compound	space group	system	theory	remark	result	experiment
orthorhombic PbF₂	-	mobile holes (h⁺)	r2SCAN with spin–orbit coupling	-	maximum PF/τ at 300 K 12 ×10¹⁰ W/(m K² s); maximum PF/τ at 600 K 31 ×10¹⁰ W/(m K² s); maximum PF/τ at 900 K 41 ×10¹⁰ W/(m K² s)	-
In₂MgSe₄	P4̄2m	-	PBEsol	-	isotropic shear modulus μ (Hill approximation) 16.19 GPa; E_Hill 41.68 GPa; C11 48.56 GPa; C12 32.40 GPa; C13 24.28 GPa	-
Ca2Pt3Si	R-3m	-	PBEsol	-	frequency of the lowest Γ-point optical mode (negative values denote imaginary frequencies) 78.01 cm⁻¹; phonon-limited basal-plane resistivity at 300 K 28.93 μΩ·cm; phonon-limited electrical resistivity ρc at 300 K 13.18 μΩ·cm; electron-phonon coupling constant λ 0.449; conduction-electron mean free path at 300 K 7.249 nm	-
Sm2Rh6BC	Fm-3m	-	HSE06	-	magnetization M 0.94 μB per atom	-
Os₂ZrSi₂(0 0 1) slab	I4/mmm	-	RPBE	-	hydrogen adsorption energy calculated with the RPBE functional -0.20 eV	-
B2 CoTi	-	-	PBE+D3	-	lattice parameter along the a axis 2.945 Å	a = 3 Å (cP2)
Zn₅Hg₃S₆Se₂	P3m1	-	r2SCAN	-	computed minimum direct band gap 0.213 eV	-
ZnO	F-43m	holes	HSE06 with spin–orbit coupling	-	maximum PF/τ at 300 K 21 ×10¹⁰ W/(m K² s); maximum PF/τ at 600 K 56 ×10¹⁰ W/(m K² s); maximum PF/τ at 900 K 90 ×10¹⁰ W/(m K² s)	-
Y4AuTe3	Cmmm	-	r2SCAN+rVV10	-	V/N 28.5 Å3/atom	-
Mo₂W₄Ta₃	P3̄m1	-	r2SCAN	-	per-atom electron population of the occupied Ta(5d) states 4.0; centre of gravity of the occupied Ta 5d states with respect to the Fermi energy -2.26 eV; per-atom electron population of the occupied W(5d) states 4.9; centre of gravity of the occupied W 5d states with respect to the Fermi energy -2.41 eV; per-atom electron population of the occupied Mo(4d) states 5.2; centre of gravity of the occupied Mo 4d states with respect to the Fermi energy -2.57 eV	-
K₄Cm₂(CO₃)₃F₄	C2	-	HSE06	-	computed band gap Eg 6.14 eV	-
orthorhombic BaF2	Pnma	-	r2SCAN	-	computed band gap Eg 7.75 eV	BaF2 (Fm-3m): band gap 10.5 eV
Ag₈Mg₂Sc	C2/m	-	r2SCAN	-	unscreened Drude plasma frequency ħω_p 5.03 eV; smallest principal value of unscreened ħω_p 4.59 eV; lowest plasmon energy 8.87 eV; localised surface plasmon Q factor (−ε1/ε2) for 633 nm light 0.81; fraction of incident sunlight absorbed by an opaque specimen 28 %; daylight transmittance of a 10 nm film 25 %	-
V₂NbSi	Ama2	-	r2SCAN	-	N(E) within ~0.2 eV of EF 1.201 states/eV per atom	-
amorphous Al₀.₇₃Mg₀.₂₇O₁.₃₆	-	-	r2SCAN+rVV10	a learned potential made the glass	amorphous limit of thermal conductivity (Cahill–Pohl) at 300 K 1.4 W/(m K); Cahill–Pohl κ_min(T → ∞) 1.8 W/(m K); P-wave velocity VP 7.76 km s⁻¹; transverse sound velocity vt 4.25 km s⁻¹	-
ScKO₂	R3̄m	-	r2SCAN	-	root mean square atomic displacement (K, ∥ c, 298 K) 0.089 Å; u_rms,⊥c(K, 298 K) 0.098 Å; root mean square atomic displacement (Sc, ∥ c, 298 K) 0.070 Å; u_rms,⊥c(Sc, 298 K) 0.062 Å; root mean square atomic displacement (O, ∥ c, 298 K) 0.075 Å; u_rms,⊥c(O, 298 K) 0.073 Å	-